Computed values

ordered In0.5Ga0.5P in P3m1 by MACE-MPA-0 (machine-learned potential) -> unit cell volume (12 atoms) 285.8 Å³
double perovskite Cs2AgInF6 in Fm-3m by GGA-PBE -> unit cell volume 786.0 Å³, number of atoms in the cell 40, volume per atom 19.65 Å³
KFeSe2 in C2/c by PET-OMat-S (machine-learned potential) -> unit cell volume (16 atoms) 446.6 Å³, volume per atom 27.91 Å³
CO2 in Fd-3m by PET-OMat-S (machine-learned potential) -> volume of the conventional unit cell 254.7 Å³, number of formula units Z 8
Ho3NiAl3Si2 in P-62m by GGA-PBE -> unit-cell volume 167.9 Å³, number of formula units Z 1
ZnAs2Cl2 in R-3m by rev-vdW-DF2 -> unit cell volume (hexagonal axes) 354.9 Å³, number of formula units Z 3
Co2PtNi2 in R-3m by r²SCAN -> conventional cell volume (hexagonal axes, Z = 3) 178.5 Å³, volume per atom 11.90 Å³
potassium hydride in Fm-3m by r2SCAN+rVV10 -> cell volume V 177.4 Å³, number of formula units Z 4
delafossite copper(I) aluminate in R-3m by rigid-ion Morse (force field) -> volume of the conventional unit cell (hexagonal axes, 12 atoms) 118.1 Å³
TeI4 in I41/amd by GGA-PBEsol -> cell volume (80 atoms) 3290 Å³
AuGa in Pnma by r²SCAN -> cell volume 141.9 Å³, number of atoms in the cell 8
La3AgO6 in P2/m by GGA-PBEsol -> unit cell volume 150.6 Å³, number of atoms in the cell 10, volume per atom 15.06 Å³
C6H9AlF3NO in P21/c by rVV10 (remark: doubtful: two programs disagree under rVV10) -> cell volume (Z = 4) 822.7 Å³
Nb2Sn in Fmmm by TM -> cell volume V (Z = 4) 225.8 Å³, volume per atom 18.82 Å³
RuZn7 in Fm-3m by r²SCAN -> cell volume V (32 atoms) 441.1 Å³
PrLu8Y7O16(O2)8 in Cm by r²SCAN -> unit cell volume 1212 Å³, number of formula units Z 2
NaAg2Mg2Ga3S8 in P2 by HSE -> unit cell volume (Z = 1) 359.7 Å³
GaAl2P3 in Imm2 by optB88-vdW -> unit cell volume 251.2 Å³, number of formula units Z 2, volume per atom 20.93 Å³
ScGeTe in P4/nmm by PET-OMat-S (machine-learned potential) -> cell volume (6 atoms) 133.1 Å³
KSn in Cmcm by LDA -> cell volume V 301.3 Å³, number of atoms in the cell 8
SrYAuS3 in Cmcm by MACE-MPA-0 (machine-learned potential) -> unit cell volume 554.8 Å³, number of atoms in the cell 24
Pt5Ni4Co in P4/mmm by EAM (force field) -> volume of the conventional unit cell (10 atoms) 126.6 Å³
ordered Hf0.5Ti0.5O2 in P21/m by MACE-MPA-0 (machine-learned potential) -> unit-cell volume (12 atoms) 142.6 Å³, volume per atom 11.88 Å³
ordered Ga0.4Al0.6P in Cm by r²SCAN -> unit-cell volume (20 atoms) 408.9 Å³, volume per atom 20.45 Å³